DFT results

At the PBE0 level, a complex of hafnium-site aluminum and oxygen-site carbon in ZrHfO$_4$ (No. 7) (long-range-ordered alloy) shows a binding energy (> 0 is attractive) for Al$_{Hf}$′ + C$_{O}^{•}$ -> (Al$_{Hf}$–C$_{O}$)$^{×}$ of 1.37 eV and a binding energy (> 0 is attractive) for Al$_{Hf}$′ + C$_{O}$′′ -> (Al$_{Hf}$–C$_{O}$)′′′ of -0.27 eV.
At the r2SCAN level, a complex of gallium-site magnesium and gallium-site zinc in monoclinic Ga$_2$O$_3$ shows a binding energy (> 0 is attractive) for Mg$_{Ga}^{×}$ + Zn$_{Ga}^{×}$ -> (Mg$_{Ga}$–Zn$_{Ga}$)$^{×}$ of 0.20 eV, a binding energy (> 0 is attractive) for Mg$_{Ga}$′ + Zn$_{Ga}^{×}$ -> (Mg$_{Ga}$–Zn$_{Ga}$)′ of 0.10 eV and a binding energy (> 0 is attractive) for Mg$_{Ga}$′ + Zn$_{Ga}$′ -> (Mg$_{Ga}$–Zn$_{Ga}$)′′ of -0.42 eV.
According to r2SCAN, a complex of silicon-site aluminum and a carbon antisite on the silicon site in 3C-SiC has a binding energy (> 0 is attractive) for Al$_{Si}$′ + C$_{Si}^{×}$ -> (Al$_{Si}$–C$_{Si}$)′ of -0.01 eV.
According to HSE06, a complex of an oxygen vacancy defect and an oxygen vacancy defect in ZnGaInO$_4$ (No. 10) (long-range-ordered alloy) has a binding energy (> 0 is attractive) for Vac$_{O}^{×}$ + Vac$_{O}^{••}$ -> (Vac$_{O}$–Vac$_{O}$)$^{••}$ of 0.87 eV and a binding energy (> 0 is attractive) for Vac$_{O}^{×}$ + Vac$_{O}^{×}$ -> (Vac$_{O}$–Vac$_{O}$)$^{×}$ of 0.15 eV.
According to r2SCAN, a complex of oxygen-site fluorine and hafnium-site titanium in monoclinic HfO$_2$ (No. 14) has a binding energy (> 0 is attractive) for F$_{O}^{•}$ + Ti$_{Hf}^{×}$ -> (F$_{O}$–Ti$_{Hf}$)$^{•}$ of 0.12 eV, a binding energy (> 0 is attractive) for F$_{O}^{•}$ + Ti$_{Hf}$′ -> (F$_{O}$–Ti$_{Hf}$)$^{×}$ of 0.54 eV and a binding energy (> 0 is attractive) for F$_{O}^{•}$ + Ti$_{Hf}$′′ -> (F$_{O}$–Ti$_{Hf}$)′ of 0.87 eV.
At the HSE06 level, a complex of yttrium-site aluminum and yttrium-site germanium in cubic Y$_2$O$_3$ shows a binding energy (> 0 is attractive) for E$_F$ at midgap of 0.56 eV and a binding energy (> 0 is attractive) for neutral defects of 0.67 eV.
At the HSE06 level, a complex of gallium-site silicon and a gallium vacancy defect in CuAu-type GaInAs$_2$ (long-range-ordered alloy) (remark: Si_Ga–v_Ga(-2) can rearrange into a lower defect; Si_Ga–v_Ga can rearrange into a lower defect; v_Ga can rearrange into a lower defect) shows a binding energy (> 0 is attractive) for Si$_{Ga}^{•}$ + Vac$_{Ga}$′′′ -> (Si$_{Ga}$–Vac$_{Ga}$)′′ of 0.88 eV.
According to HSE06, a complex of gallium-site carbon and an interstitial fluorine atom in GaN (remark: C_Ga–F_i(+2) can rearrange into a lower defect; C_Ga–F_i can rearrange into a lower defect; F_i can rearrange into a lower defect) has a binding energy (> 0 is attractive) for E$_F$ at the VBM of 1.00 eV.